DFT results

Task: estimate the r2SCAN+U result for FeTaO4 (No. 65).
Answer: c-axis electron effective mass 1.4 m_e, me*[010] 9.1 m_e and effective mass of electrons along the crystallographic a axis 16 m_e

Task: estimate the r²SCAN result for CuV2O6 (No. 15).
Answer: me*[010] 3.6 m_e, effective electron mass at 5° to the ab-plane normal 10 m_e and me* (5° from [100]) 15 m_e

Q: What does r2SCAN+rVV10 give for KAuI6 (No. 2)?
A: The me* (11° from [1−10]) is 0.41 m_e, the electron effective mass along a direction 16° from [001] is 0.78 m_e and the me* (23° from [111]) is 7.2 m_e.

Task: estimate the r²SCAN result for Rb2Sn(PO4)2 (P-3).
Answer: me* (∥ ab) 0.60 m_e and c-axis electron effective mass 0.64 m_e

Q: What does r2SCAN+rVV10 give for C4H21NO6 (No. 11)?
A: The effective electron mass m*e (∥ [101]) is 0.75 m_e, the me*[010] is 0.83 m_e and the me* (7° from [10−1]) is 1.1 m_e.

Task: estimate the r2SCAN+U result for MgCrSi2O6 (No. 61).
Answer: c-axis electron effective mass 14 m_e, effective mass of electrons along the crystallographic a axis 20 m_e and me*[010] 30 m_e

Task: estimate the r²SCAN result for CuMgF5 (No. 15).
Answer: c-axis electron effective mass 2.5 m_e and electron effective mass perpendicular to the bc plane 43 m_e

Task: estimate the r²SCAN result for Ca2Mn2O2SeS (No. 8).
Answer: me* (28° from [10−1]) 0.61 m_e, me*[010] 0.84 m_e and me* (15° from [101]) 1.7 m_e

Task: estimate the r2SCAN+rVV10 result for C10H22MgN4O16P4 (No. 2).
Answer: me* (2° from [10−1]) 9.4 m_e and me* (15° from [101]) 22 m_e

Q: What does r²SCAN give for Bi3O3(AsO4) (R3m)?
A: The me* (∥ ab) is 2.9 m_e and the c-axis electron effective mass is 0.47 m_e.

Task: estimate the r2SCAN+U+rVV10 result for RaFeBr4 (No. 98).
Answer: me* (∥ ab) 38 m_e

Task: estimate the r2SCAN+rVV10 result for ZnGeSe2 (R3m).
Answer: me* (∥ ab) 0.34 m_e and c-axis electron effective mass 0.24 m_e